AlBiMnO₅ (Pbam)
functional: Boltzmann equation in r2SCAN+U
share of the lattice thermal conductivity that is tunnelling between modes at 300 K by the Boltzmann equation in r2SCAN+U: 14.72 %
mean width of the phonons, as a share of their frequency, in r2SCAN+U at 300 K: 2.1 %